Calculated properties

K2CoCl4 (space group P21/c), (001) surface, ending in K over Cl, from the bulk band edges by r2SCAN+U+rVV10 -> surface ionization potential (IP) 6.0 eV
Pb4(BO3)2(SO4) (space group P21/c) by r2SCAN+D4 -> E_form -1.8 eV/atom
Sr2LaPuO6 (space group P21/c) by HSE06 -> calculated E_gap 3.2 eV
orthorhombic Ge2O6Pb (space group P2_12_12, no. 18) by r2SCAN -> calculated E_gap 0.9 eV
orthorhombic Ba5F5GaLiN3 (space group Pnma, no. 62) by r2SCAN shifted to the HSE06 gap -> refractive index at 589 nm for light polarized along a 2.34, refractive index n along [010] at λ = 589 nm 2.06, refractive index for 589 nm light polarised parallel to the c-axis 2.33
Li3AlGa2O6 (space group C2/m), neutral Al-on-Ga antisite, 36-atom cell, from the pure elements by PBEsol -> E_f -3.0 eV
orthorhombic AlCsCuF6 (space group Imma, no. 74) by r2SCAN -> energy above the ground-state hull 0.0 meV atom⁻¹, cohesive energy per atom 4.57 eV/atom, density 4.35 g/cm^3
orthorhombic AlBV (space group Cmcm, no. 63) by r2SCAN + SOC -> magnetocrystalline anisotropy coefficient 0.049 MJ/m³, magnetocrystalline energy 0.0099 meV per magnetic atom, spin-only magnetisation 0.08 T